Within DFT (r2SCAN), La<sub>2</sub>Ni<sub>3</sub>RuSb<sub>4</sub> in P-4m2 is found to have a Bader volume averaged over La sites of 22.1 Å³, a Bader volume averaged over Ni sites of 15.3 Å³, a Bader volume averaged over Ru sites of 20.7 Å³ and a Bader volume averaged over Sb sites of 23.9 Å³.

Within DFT (r2SCAN), Hf<sub>3</sub>GaC<sub>2</sub> in P6<sub>3</sub>/mmc is found to have a phonon-limited resistivity at 300 K along the most conductive direction (r2SCAN) of 15.47 μΩ-cm, a resistivity anisotropy ρ<sub>max</sub>/ρ<sub>min</sub> (r2SCAN) of 5.42, a phonon contribution to the resistivity at 77 K (Ziman formula, r2SCAN meta-GGA) of 3.88 μΩ-cm, a r2SCAN phonon-limited TCR at 300 K of 0.371 % per K, a Drude momentum relaxation time at T = 300 K calculated with r²SCAN of 15.1 fs and a Drude plasma frequency calculated with r2SCAN of 3.90 eV.

Ga4GeSb2Te in I-42m (at 300 K) was studied in r2SCAN+rVV10, where its κ<sub>ph</sub> equals 13 W m⁻¹ K⁻¹, its monoisotopic lattice thermal conductivity equals 14 W m⁻¹ K⁻¹, its lattice thermal conductivity at a grain size of 100 nm equals 5.9 W m⁻¹ K⁻¹, its lattice contribution to the thermal diffusivity equals 9.4 mm²/s, its heat capacity at constant volume (C<sub>v</sub>) equals 1.44 MJ/(m³ K) and its C<sub>v</sub>-weighted anharmonic phonon linewidth as % of frequency equals 0.76.

a film of hexagonal SrIn<sub>2</sub>P<sub>2</sub>(0001) on tetragonal AgInSe<sub>2</sub>(110) was studied in r2SCAN+rVV10, where its ideal work of separation equals 1.12 J m-2, its minimum interfacial distance equals 2.59 Å and its interface dipole equals -0.74 eV.

KLiTlBr3 in P21/m was studied in r2SCAN+rVV10, where its E<sub>hull</sub> equals 46 meV per atom, its atomisation energy per atom equals 3.07 eV/atom, its crystal density equals 4.01 g/cm^3 and its E<sub>form</sub> (SOC) equals -1.481 eV/atom.

Electron carriers in Sr<sub>4</sub>PdTi<sub>3</sub>O<sub>12</sub> in P-1 was studied in r2SCAN + spin-orbit coupling (remark: The undoped crystal's own electrons and holes change the coefficient by 10 μV/K or more up to 10¹⁸ per cm³ at 900 K, and the second set's often at heavier doping and lower temperature too. Those values hang on the gap, and on giving electrons and holes the same relaxation time. r2SCAN usually makes a gap too narrow), where its maximum S²σ/τ at 600 K for abs(S) ≥ 100 μV/K equals 15 ×10¹⁰ W/(m K² s).

rhombohedral UBi3K3S8 in R-3m, no. 166 was studied in r2SCAN+rVV10, where its E<sub>hull</sub> equals 9 meV per atom, its atomisation energy per atom equals 3.85 eV/atom, its crystal density equals 4.82 g/cm^3 and its E<sub>form</sub> (SOC) equals -1.040 eV/atom.

Ta<sub>2</sub>V<sub>3</sub> in Fmmm (at 12 GPa) was studied in DFT (PBEsol), where its lowest zone-center optical phonon frequency (negative if imaginary) equals 62.85 cm-1.

Within DFT (r2SCAN), Y<sub>4</sub>Ga<sub>2</sub>Te in I-42d is found to have an electric field gradient (EFG) V<sub>zz</sub> at yttrium nuclei of -3.67 ×10²¹ V/m², an EFG asymmetry parameter η at the Y site of 0.21, an electric field gradient (EFG) V<sub>zz</sub> at gallium nuclei of -3.75 ×10²¹ V/m², an EFG asymmetry parameter η at the Ga site of 0.60, a magnitude of the Ga quadrupole coupling constant of 15.5 MHz and a highest nuclear quadrupole resonance frequency of gallium of 8.20 MHz.

Ba<sub>2</sub>Al<sub>7</sub>Ge in P-4m2 was studied in DFT (r2SCAN), where its reflectance at a wavelength of 450 nm equals 63 %, its reflectance at a wavelength of 550 nm equals 60 %, its reflectance at a wavelength of 633 nm equals 59 % and its reflectance at a wavelength of 650 nm equals 59 %.

Within r2SCAN+U, BiMnO(AsO<sub>4</sub>) in P-1 is found to have a magnitude of the Mn quadrupole coupling constant of 20.7 MHz, a highest nuclear quadrupole resonance frequency of manganese of 6.22 MHz, an electric field gradient (EFG) V<sub>zz</sub> at arsenic nuclei of -2.95 ×10²¹ V/m², an EFG asymmetry parameter η at the As site of 0.79, a magnitude of the As quadrupole coupling constant of 22.2 MHz and a highest nuclear quadrupole resonance frequency of arsenic of 12.2 MHz.

Within DFT (PBEsol), Zr<sub>4</sub>PdHg in P4/mmm is found to have a lowest zone-center optical phonon frequency (negative if imaginary) of 69.92 cm-1.

Within r2SCAN+U, monoclinic double perovskite Lu<sub>2</sub>NiMnO<sub>6</sub> is found to have an rms displacement of Mn along the a axis at 298 K of 0.054 Å, a b-axis RMS displacement of Mn at 298 K of 0.052 Å, an rms displacement of Mn along c at 298 K of 0.053 Å, an rms displacement of O along the a axis at 298 K of 0.072 Å, a b-axis RMS displacement of O at 298 K of 0.070 Å and an rms displacement of O along c at 298 K of 0.074 Å.

Within DFT (r2SCAN), Co<sub>3</sub>RhPt<sub>2</sub> in R32 is found to have a crystal density of 14.15 g/cm^3, an energy above the convex hull of competing phases of 55 meV per atom, an atomisation energy per atom of 5.22 eV/atom and a density of states at the Fermi level of 0.80 per eV per atom.

Ti<sub>3</sub>Ge in Pm-3m was studied in HISS, where its C<sub>33</sub> equals 194.0 GPa, its C<sub>44</sub> equals 114.8 GPa and its VRH Poisson's ratio equals 0.273.

Cs2Pd3ThS6 in Fmmm was studied in r2SCAN+rVV10, where its Th 5f-band center vs. VBM (occupied states) equals -1.48 eV, its n(S 3p) per atom summed over filled states equals 4.6 and its S 3p-band center vs. VBM (occupied states) equals -2.41 eV.